First-principles data

Task: estimate the r2SCAN+rVV10 result for AuAsS (Pca2_1) (calculated at 600 K).
Answer: lattice thermal conductivity 5.8 W/(m K), lattice thermal conductivity κ_pure of isotopically pure material 5.8 W/(m K), κph with boundary scattering for 100 nm grains 3.6 W/(m K), lattice thermal diffusivity αL 3.1 mm²/s, ρc_v 1.86 MJ/(m³ K) and anharmonic phonon line width in % of frequency (heat-capacity-weighted average) 2.1

Q: What does HSE06 with spin–orbit coupling give for holes in ZnBeSe2 (Cm)?
A: The maximum PF/τ at 300 K is 6.8 ×10¹⁰ W/(m K² s), the maximum PF/τ at 600 K is 24 ×10¹⁰ W/(m K² s) and the maximum PF/τ at 900 K is 45 ×10¹⁰ W/(m K² s).

Task: estimate the r2SCAN result for Ti4IrS8 (C2/m).
Answer: density of states at the Fermi level with spin-orbit coupling 0.48 per eV per atom and cohesion energy calculated with SO coupling 5.11 eV per atom

Task: estimate the r2SCAN+rVV10 with HSE06 band edges result for CdF2(110) (fluorite type) covered by Re(0001).
Answer: Schottky barrier to the conduction band 1.03 eV

Task: estimate the r2SCAN+rVV10 result for copper(II) tetrachloroaluminate (P2_1/c).
Answer: single-crystal elastic constant C46 -1.5 GPa

Task: estimate the HSE12+SOC result for LaRh (P2_1/m).
Answer: V/N 23.5 Å3/atom

Q: What does r2SCAN+rVV10 give for K6Pd3Br4Cl8 (Amm2)?
A: The average Bader volume of K is 20.5 Å3, the average Bader volume of Pd is 21.7 Å3, the average Bader volume of Br is 36.8 Å3 and the average Bader volume of Cl is 30.8 Å3.

Q: What does r2SCAN give for In2W2O5 (P2_1/c)?
A: The crystal density is 8.40 g cm⁻³, the E_compound − E_competing phases is 38 meV atom⁻¹, the E_coh per atom is 5.59 eV per atom and the density of states at the Fermi level is 0.22 per eV per atom.

Q: What does r2SCAN give for Ba2EuSb2 (P-3m1)?
A: The magnetization M is 1.40 μ_B/atom.

Q: What does HSE06+D3 give for Cu2BeGeTe4 (I-42m)?
A: The V/N is 24.4 Å3/atom.

Q: What does r2SCAN+rVV10 give for Ag3SnTe3 (R-3)?
A: The V/N is 26.9 Å3/atom.

Task: estimate the PET-OMat-S (machine-learned potential) result for Pd2AgGa (I4/mmm).
Answer: min. optical phonon freq. at Γ (imag. as negative) 108.0 1/cm